Calculated properties

Formula; Space group; Method; Remark; Result
Cs3Ir4P4; I4/mmm, tetragonal; r²SCAN+rVV10; -; volume of the conventional unit cell (Z = 2) 596.6 Å³
SrFe2P2; I4/mmm, tetragonal; r²SCAN+rVV10; -; "unit cell volume 174.1 Å³; number of atoms in the cell 10"
MgRu2Ge2; I4/mmm, tetragonal; HSE06; -; "cell volume 168.0 Å³; number of atoms in the cell 10"
FeB-type zirconium monosilicide; -; PBEsol; -; "cell volume V (8 atoms) 138.5 Å³; volume per atom 17.31 Å³"
Na2NbAsO6; R32, rhombohedral; PBEsol; -; "cell volume V (hexagonal axes) 419.9 Å³; number of formula units Z 3"
Mn2SSe; P3m1, trigonal; PET-OMat-S (machine-learned potential); not the ground state; "cell volume 97.17 Å³; number of formula units Z 1"
Pb3Se2I2; C2/m, monoclinic; r²SCAN+rVV10; -; unit cell volume (Z = 2) 501.2 Å³
WInO4; Cmmm; MS-PBEl; -; "unit-cell volume (Z = 2) 148.1 Å³; volume per atom 12.34 Å³"
Na2HF; P4/mmm, tetragonal; r²SCAN+D3(BJ); -; "cell volume V 50.16 Å³; number of formula units Z 1"
CaY2Se3; P-3m1; r²SCAN; -; "cell volume V 147.4 Å³; number of formula units Z 1"
UNiB4; I4/mmm, tetragonal; r²SCAN; -; "unit cell volume 478.6 Å³; number of formula units Z 8; volume per atom 9.970 Å³"
FeBr2·2H2O; C2/m; r²SCAN+U+rVV10; -; unit cell volume (18 atoms) 248.4 Å³